DFT results

* ScNiKF6 [Imma]: r²SCAN+U magnetic moment 0.00 μB per atom
* AgCa2Si2 [C2/m]: r²SCAN magnetic moment 0.00 μB per atom
* CeP6N12H4 [Fmm2]: r²SCAN magnetic moment 0.09 μB per atom
* C14H14NiO16 [P-1]: LDA magnetic moment 0.04 μB per atom
* MnCaPH [P63mc]: HSE06 (remark: not the ground state) magnetic moment 1.21 μB per atom
* Ni2Y6Li [Immm]: PBEsol magnetic moment 0.00 μB per atom
* MnPb2O4 [P-421c]: rVV10 (remark: in its own antiferromagnetic order) magnetic moment 0.00 μB per atom
* CsLi2CeCl6 [R-3]: MGGAC magnetic moment 0.10 μB per atom
* Nb2FeBa3O9 [P-3m1]: r²SCAN+U magnetic moment 0.00 μB per atom
* ZrSc3O [R3m]: r²SCAN (remark: the magnetic order is undecided) magnetic moment 0.00 μB per atom
* SnSe3 [C2/m]: r²SCAN+rVV10 magnetic moment 0.00 μB per atom
* ZnSnB2O6 [R-3]: r²SCAN magnetic moment 0.00 μB per atom